Calculated properties

Task: estimate the r²SCAN result for tetragonal Y3PdGa12 (space group P4/mmm).
Answer: reflectance at 450 nm 68 %, reflectance at 550 nm 68 %, reflectance at 633 nm 69 % and reflectance at 650 nm 69 %

Q: What does r²SCAN give for orthorhombic Zn(AsF6)F (space group Imma)?
A: The average on-site IFC (Zn) is 188 N/m, the average on-site IFC (As) is 826 N/m and the average on-site IFC (F) is 181 N/m.

Q: What does PBEsol give for tetragonal La3MgN (space group P4/mmm)?
A: The lowest optical-branch frequency at the BZ center (negative for an imaginary mode) is 80.71 1/cm, the phonon-limited in-plane resistivity ρ_ab at 300 K is 35.78 micro-ohm cm, the phonon-limited resistivity along the c axis at 300 K is 48.95 micro-ohm cm, the EPC constant λ is 0.583 and the conduction-electron mean free path at 300 K is 3.581 nm.

Task: estimate the r²SCAN result for monoclinic ScMg2 (space group C2/m).
Answer: 3d orbital population per Sc atom (occupied states) 2.1 and E_F-referenced center of mass of the occupied Sc 3d partial DOS -0.94 eV